Computed values

| crystal | space group | case | theory | remark | result |
|---|---|---|---|---|---|
| TaNi<sub>3</sub>(010) contact to indium monoselenide (0001) [P6<sub>3</sub>/mmc] | - | - | r²SCAN+rVV10 with HSE06 band edges | this method failed a lab check: a barrier's change between two metals on one substrate | n-type SBH 0.25 eV; p-type SBH 0.87 eV |
| a-As<sub>0.4</sub>S<sub>0.35</sub>Te<sub>0.25</sub> | - | - | r²SCAN+rVV10 | a learned potential made the glass | isochoric specific heat capacity from harmonic phonons at 500 K 0.333 J g⁻¹ K⁻¹; isochoric specific heat capacity from harmonic phonons at 600 K 0.335 J g⁻¹ K⁻¹ |
| Ca<sub>2</sub>Pd<sub>2</sub>Pt<sub>2</sub>P<sub>3</sub> (calcium palladium platinum phosphide) | I-4m2 | - | r2SCAN | - | modulus of rigidity 43.5 GPa; modulus of elasticity in tension 117 GPa; Poisson's ratio 0.35; mass density 8.02 g cm⁻³; bulk modulus 127 GPa; universal anisotropy index A^U 0.15 |
| WTeO6 | R-3 | - | r2SCAN | - | mean atomic volume 12 Å3/atom |
| CsRbSn<sub>2</sub>O<sub>3</sub> (cesium rubidium tin oxide) | R-3m | (0001) slab | r²SCAN+rVV10 | - | depth of the conduction band minimum below the vacuum level in semilocal DFT 1.28 eV; E<sub>vac</sub> − E<sub>VBM</sub> (semilocal DFT) 2.45 eV |
| intermetallic MgTiNiIr | F-43m | - | r2SCAN | - | Poisson's ratio 0.39; mass density 9.52 g cm⁻³; bulk modulus 168 GPa |
| TiAsSe | Immm | - | r2SCAN | - | second-order elastic constant C<sub>44</sub> 66.2 GPa; second-order elastic constant C<sub>55</sub> 97.9 GPa; second-order elastic constant C<sub>66</sub> 61.8 GPa |
| C2/c Cu6Sn5(001) on Fd-3m YRh2(110) | - | - | r²SCAN+rVV10 | - | W<sub>sep</sub> 3.08 J/m²; smallest cross-interface atomic separation 2.47 angstrom; V<sub>CPD</sub> 0.30 eV |
| Ba<sub>2</sub>CePtO<sub>6</sub> (barium cerium platinum oxide) | Fm-3m | (110) slab, 2 O termination above Ba<sub>2</sub>CePtO<sub>2</sub> | r2SCAN | - | scalar surface stress ½ Tr f (positive if tensile) -2.5 N/m |
| SrAs (strontium arsenide) | P-62m | mobile electrons | HSE06 with spin–orbit coupling | - | maximum power factor per unit relaxation time (PF/τ) for Seebeck magnitudes ≥ 100 μV/K at 300 K 6.1 ×10¹⁰ W/(m K² s); maximum power factor per unit relaxation time (PF/τ) for Seebeck magnitudes ≥ 100 μV/K at 600 K 26 ×10¹⁰ W/(m K² s); maximum power factor per unit relaxation time (PF/τ) for Seebeck magnitudes ≥ 100 μV/K at 900 K 62 ×10¹⁰ W/(m K² s) |
| Cs<sub>2</sub>HgBiH (cesium mercury bismuth hydride) | P2<sub>1</sub>/m | - | r²SCAN+rVV10 | - | abs(C<sub>Q</sub>) for H 0.034 MHz; highest ν<sub>NQR</sub>(H) 0.026 MHz |
| intermetallic HfPdAl | P-62c | - | r2SCAN | - | Hf 5d PDOS at E<sub>F</sub> (states/eV/Hf atom) 0.72; Pd 4d PDOS at E<sub>F</sub> (states/eV/Pd atom) 0.14; Al 3p PDOS at E<sub>F</sub> (states/eV/Al atom) 0.21 |
| PbCd3S4 | Cc | - | PBEsol | - | conduction-band effective mass 0.37 m_e |
| Al<sub>2</sub>SiTe | P-4m2 | - | AFQMC on cohesion (against r²SCAN+rVV10) | - | ΔE<sub>coh</sub> (AFQMC − DFT) -0.09 eV per atom |
| InSbBr<sub>6</sub> | C2 | - | r²SCAN+rVV10 | - | modulus of rigidity 7.5 GPa; modulus of elasticity in tension 19.1 GPa; Poisson's ratio 0.27; mass density 4.60 g cm⁻³; bulk modulus 13.5 GPa; universal anisotropy index A^U 0.54 |
| Ba8GeN2 | C2/m | - | r²SCAN+rVV10 | - | plasma energy 1.22 eV; square root of the mean-square Fermi velocity 2.66 ×10⁵ m/s; product of electrical resistivity ρ and carrier mean free path λ 95.0 ×10⁻¹⁶ Ω m²; lowest Drude plasma frequency 1.02 eV; maximum plasma frequency 1.51 eV; figure of merit ρλ along the optimal transport axis 64.9 ×10⁻¹⁶ Ω m² |
| LaP<sub>5</sub> (lanthanum pentaphosphide) | P2<sub>1</sub>/m | - | r2SCAN | - | second-order elastic constant C<sub>46</sub> -11.5 GPa |
| intermetallic CaY<sub>3</sub>Ru | C2/m | - | r2SCAN | - | Y 4d orbital occupancy per atom 2.0; Y 4d-band center vs. E<sub>F</sub> (occupied states) -1.53 eV; Ru 4d orbital occupancy per atom 7.6; Ru 4d-band center vs. E<sub>F</sub> (occupied states) -2.05 eV |
| intermetallic Ca<sub>3</sub>InSn<sub>3</sub> | C2/m | - | r2SCAN | - | N(E<sub>F</sub>) 0.40 per eV per atom |
| Au<sub>4</sub>In<sub>3</sub>Sb<sub>3</sub> (gold indium antimonide) | P3m1 | substitutional cadmium impurity at the gold site (site 3 of 4), 25% Cd substitution | AM05 | - | density of electronic states g(E) within roughly 0.4 eV on either side of the Fermi level 0.425 states/eV per atom |
| Ca<sub>2</sub>NiN<sub>2</sub> (calcium nickel nitride) | I4/mmm | - | r2SCAN | - | energy offset ΔE to the next same-spin valence band 0.16 eV |
| HgAsS<sub>2</sub>Br | P2<sub>1</sub>/m | - | r²SCAN+rVV10 | - | conduction-band effective mass 0.18 m_e |
| HfNbGe<sub>2</sub> (hafnium niobium germanide) | R-3m | - | PET-MAD-S 1.6 (machine-learned potential) | - | lowest zone-center optical phonon frequency (negative if imaginary) 128.0 cm-1 |
| intermetallic CaLa<sub>2</sub>Pd<sub>4</sub>Ga<sub>3</sub> | P-4m2 | - | r2SCAN | - | mean net atomic charge of Ca from Bader analysis 1.27 e; mean net atomic charge of La from Bader analysis 1.56 e; mean net atomic charge of Pd from Bader analysis -1.03 e; mean net atomic charge of Ga from Bader analysis -0.09 e |
| Bi<sub>3</sub>PbPt<sub>4</sub>HfY<sub>3</sub> | I222 | - | r2SCAN | - | modulus of rigidity 48 GPa; modulus of elasticity in tension 125 GPa |
| Tl<sub>2</sub>CsSbBr<sub>6</sub> | R3 | - | HSE06 | - | theoretical bandgap energy 3.5 eV |
| ZnHgO2 | C2/c | - | HSE06 | - | theoretical direct gap E<sub>g</sub>,dir 2.359 eV |
| zirconium oxysulfide (110)/boron phosphide (110) junction | - | - | r²SCAN+rVV10 | - | W<sub>sep</sub> 1.13 J/m²; smallest cross-interface atomic separation 1.96 angstrom; interface dipole -0.482 eV |
| Ca6AuSb2 | P-62m | - | r²SCAN+rVV10 | - | plasma energy 1.65 eV; square root of the mean-square Fermi velocity 5.00 ×10⁵ m/s; product of electrical resistivity ρ and carrier mean free path λ 100 ×10⁻¹⁶ Ω m²; lowest Drude plasma frequency 0.45 eV; maximum plasma frequency 2.78 eV; figure of merit ρλ along the optimal transport axis 37.4 ×10⁻¹⁶ Ω m² |
| SrSiTeO6 | P312 | (0001) surface, ending in half a plane of Sr over 3 O | r2SCAN | - | Δz of surface Sr (positive away from the slab center) -0.43 angstrom |
| intermetallic Au<sub>2</sub>CuSn | P4/mmm | - | HSE06 | - | mean atomic volume 18 Å3/atom |
| La2CoRuO8 | P-1 | - | HSE06 | - | largest absolute integrated magnetization in any Co atomic sphere 1.74 Bohr magnetons; largest absolute integrated magnetization in any Ru atomic sphere 0.43 Bohr magnetons; largest absolute integrated magnetization in any O atomic sphere 0.22 Bohr magnetons |